vdW-DF2 run on MnSn2 [I4/mcm] (remark: in its own antiferromagnetic order) finished: total spin moment = 0.00 μB per formula unit